Simulation summary

Bi2MnF12 (P1) by r2SCAN+U => Cv (T = 50 K) 75 J/(mol K), Cv (T = 100 K) 160 J/(mol K), Cv (T = 200 K) 264 J/(mol K), Cv (T = 298 K) 312 J/(mol K), Cv (T = 600 K) 356 J/(mol K), Cv (T = 1000 K) 368 J/(mol K)
Rb₃Li₂GaMo₄O₁₆ (I4̄2d, no. 122) by r²SCAN => Cv (T = 50 K) 156 J/(mol K), Cv (T = 100 K) 273 J/(mol K), Cv (T = 200 K) 413 J/(mol K), Cv (T = 298 K) 491 J/(mol K), Cv (T = 600 K) 590 J/(mol K), Cv (T = 1000 K) 627 J/(mol K)